First-principles data

Q: What does r²SCAN give for Ca5Pt2Bi (space group I4/mcm)?
A: The states at the Fermi level per eV per atom of its element (Ca 3d) is 0.42, the states at the Fermi level per eV per atom of its element (Pt 5d) is 0.17, the states at the Fermi level per eV per atom of its element (Bi 6s) is 0.023 and the states at the Fermi level per eV per atom of its element (Bi 6p) is 0.54.

Q: What does r²SCAN+U give for TlBa2Cu2AmO7 (space group Pmm2)?
A: The mean Bader basin volume (Tl) is 19.6 Å³, the mean Bader basin volume (Ba) is 22.3 Å³, the mean Bader basin volume (Cu) is 10.1 Å³, the mean Bader basin volume (Am) is 15.9 Å³ and the mean Bader basin volume (O) is 13.0 Å³.

Task: estimate the r²SCAN result for LaYGe2 (space group Pmc21).
Answer: shear modulus 47.8 GPa, Young's modulus 118 GPa, Poisson ratio 0.24, density 6.20 g/cm³, hydrostatic bulk modulus 75.3 GPa and universal anisotropy index 0.32

Q: What does r²SCAN+rVV10 give for Cu2InGaTe4 (space group I-42m)?
A: The nearest neighbours (Cu–Te) is 2.56 Å, the nearest neighbours (Ga–Te) is 2.64 Å and the nearest neighbours (In–Te) is 2.81 Å.

Task: estimate the HSE06 result for a Cl–vacancy defect pair (Cl_O–V_Cu) in cuprite (Cu2O).
Answer: net spin moment (charge 0) 0 μB and net spin moment (charge -1) 1 μB

Q: What does r²SCAN+U give for UZr2F11 (space group Ibam)?
A: The electron effective mass is 3.30 m_e.

Task: estimate the r²SCAN with HSE06 band edges result for a vacancy on the Al sublattice (V_Al) in Ag2GaAlS4 (space group I-4).
Answer: unpaired electrons (charge +2) 1, unpaired electrons (charge +1) 0.00, unpaired electrons (charge 0) 1, unpaired electrons (charge -1) 2, unpaired electrons (charge -2) 1 and unpaired electrons (charge -3) 0.00

Q: What does r²SCAN + SOC give for electrons in YAsOSe2 (space group P4/nmm) (remark: The undoped crystal's own electrons and holes change the coefficient by 10 μV/K or more up to 10¹⁹ per cm³ at 300 K, up to 10²⁰ at 600 K and up to 10²⁰ at 900 K, and the second set's often at heavier doping and lower temperature too. Those values hang on the gap, and on giving electrons and holes the same relaxation time. r2SCAN usually makes a gap too narrow)?
A: The Seebeck coefficient at 900 K (doping 1e+18 per cm³) is -60 μV/K, the Seebeck coefficient at 900 K (doping 1e+19 per cm³) is -81 μV/K, the Seebeck coefficient at 900 K (doping 1e+20 per cm³) is -218 μV/K and the Seebeck coefficient at 900 K (doping 1e+21 per cm³) is -149 μV/K.

Q: What does derived from AMSET without the carriers' screening of phonons (r²SCAN's bands fitted to HSE06's, with spin-orbit coupling), and from the phonons' Boltzmann equation (r²SCAN) give for Ga5Sb4P (space group I-4) (temperature: 300)?
A: The peak figure of merit with holes at 900 K for the lattice scaled from 300 K is 0.69.

Task: estimate the r²SCAN result for Ta2VGa2 (space group P4/mbm).
Answer: reflectance (450 nm) 49 %, reflectance (550 nm) 50 %, reflectance (633 nm) 50 % and reflectance (650 nm) 50 %

Q: What does r²SCAN give for Nb12ZnIn3 (space group Pmmm)?
A: The states at the Fermi level is 1.28 per eV per atom.

Task: estimate the r²SCAN+rVV10 result for 6H-CdI2 (space group P-3m1).
Answer: mean on site force constant (Cd) 55 N/m and mean on site force constant (I) 53 N/m

Task: estimate the r²SCAN+rVV10 result for amorphous Al0.85Sc0.15O1.225N0.183 (remark: a learned potential made the glass).
Answer: Cahill-Pohl minimum thermal conductivity at 300 K 1.4 W/(m K), Cahill-Pohl minimum thermal conductivity at high temperature 1.8 W/(m K), longitudinal speed of sound 7.79 km/s and transverse speed of sound 4.26 km/s

Q: What does r²SCAN give for a neutral vacancy on the Ag sublattice (V_Ag) (next to 4 Ag, 4 Au and 4 Mg) in Mg2Au3Ag4 (space group C2/m) (36-atom cell, μi = μi(pure element))?
A: The formation energy is 0.80 eV.

Q: What does r²SCAN+rVV10 give for amorphous (In2O3)0.22(SnO2)0.415(SiO2)0.366 (remark: a learned potential made the glass)?
A: The Cahill-Pohl minimum thermal conductivity at 300 K is 0.92 W/(m K), the Cahill-Pohl minimum thermal conductivity at high temperature is 1.0 W/(m K), the longitudinal speed of sound is 5.03 km/s and the transverse speed of sound is 2.64 km/s.

Task: estimate the r²SCAN result for HfMn3Pt12 (space group P4/mmm).
Answer: electrons per atom (filled shells, Hf 5d) 2.9, band centre from the Fermi level (filled shells, Hf 5d) -3.91 eV, electrons per atom (filled shells, Mn 3d) 5.5, band centre from the Fermi level (filled shells, Mn 3d) -2.88 eV, electrons per atom (filled shells, Pt 5d) 9.0 and band centre from the Fermi level (filled shells, Pt 5d) -3.49 eV

Q: What does r²SCAN give for Zr2Ni9Ge (space group P4/mmm)?
A: The permittivity at 633 nm (ε1) is -7.1 and the permittivity at 633 nm (ε2) is 36.

Q: What does r²SCAN give for Dy3Os (space group Pnma) (remark: 4f levels left out)?
A: The calculated band gap with spin-orbit coupling is 0.00 eV.

Q: What does r²SCAN give for Sr3Pt7Al2 (space group R-3m)?
A: The states at Fermi level with spin-orbit coupling is 0.40 per eV per atom.

Q: What does DD-RSH-CAM give for the Be self-interstitial (Be_i) in BeCN2 (space group I-42d)?
A: The transition level above valence band (+2/+1) is 4.09 eV and the transition level below conduction band (+2/+1) is 3.16 eV.

Q: What does a learned potential, on slabs that it relaxed and DFT didn't give for Rb2Si10O21 (space group P-1)?
A: The mean surface energy of the equilibrium shape, from slabs that a learned potential relaxed and DFT didn't is 0.21 J/m², the share of the equilibrium shape on its main form of face, from slabs that a learned potential relaxed and DFT didn't is 72 %, the flatness of the equilibrium shape, from slabs that a learned potential relaxed and DFT didn't is 4.37, the elongation of the equilibrium shape, from slabs that a learned potential relaxed and DFT didn't is 5.51 and the sphericity of the equilibrium shape, from slabs that a learned potential relaxed and DFT didn't is 0.41.

Q: What does MACE-MPA-0 (machine-learned potential) give for ZnCu4S4Te (space group I-4)?
A: The elastic constant C44 is 27.63 GPa, the Poisson's ratio (Hill average) is 0.387, the longitudinal speed of sound in a polycrystal is 4.342 km/s, the transverse speed of sound in a polycrystal is 1.867 km/s and the elastic Debye temperature is 232.4 K.

Task: estimate the r²SCAN result for MgAuF5 (space group P-1).
Answer: electron mass (at 21° from [10−1]) 3.3 m_e and electron mass (at 11° from [1−11]) 6.0 m_e

Q: What does r²SCAN give for orthorhombic Mo2NiB2?
A: The density is 8.85 g/cm³, the energy above competing phases is -24 meV/atom, the cohesive energy is 6.16 eV/atom and the states at Fermi level is 0.35 per eV per atom.
In experiments on it, the density is 8.4 g/cm³.

Q: What does rev-vdW-DF2 give for ZrZnCuIn (space group F-43m)?
A: The density of states within about 0.2 eV of the Fermi level is 0.373 states/eV per atom and the mean Fermi velocity is 4.422 10⁵ m/s.

Q: What does r²SCAN give for YSc4Mg5 (space group P4/mmm)?
A: The field gradient Vzz (Y) is -2.14 ×10²¹ V/m² and the field gradient's asymmetry (Y) is 0.05.

Q: What does r²SCAN+rVV10 give for Nb3B4(001) [Immm]/TiN(100) [Fm-3m]?
A: The work of separation is 2.48 J/m², the shortest distance across is 2.28 Å and the contact potential is 1.40 eV.

Q: What does HSE06+D3 give for Sr2CaBr6 (space group C2/m) (+1.5% uniaxial strain along [001], other dimensions held)?
A: The calculated band gap is 5.45 eV.

Task: estimate the r²SCAN+rVV10 result for P42/n Zr3Ge(110) on Pnma MoO3(100).
Answer: shortest distance across 2.07 Å and interface dipole -2.64 eV

Q: What does r²SCAN give for a Cu4SnP10(02-21) slab (space group R3m) (top layer Cu3P, then CuP3 and, on the other side, top layer 3 P, then Sn)?
A: The mean surface energy is 0.88 J/m² and the mean tensile surface stress averaged over directions is 0.7 N/m.

Q: What does r²SCAN give for YAuCuIn (space group Imm2)?
A: The lattice constant a is 4.798 Å, the lattice constant b is 4.810 Å, the lattice constant c is 6.785 Å, the density is 9.844 g/cm³, the mean distance to the nearest neighbour is 2.934 Å and the mean distance from Au to its 8 nearest neighbours is 2.941 Å.

Q: What does r²SCAN give for BaRh6Sb4 (space group P-6m2)?
A: The permittivity at 633 nm (ε1) is 4.0 and the permittivity at 633 nm (ε2) is 22.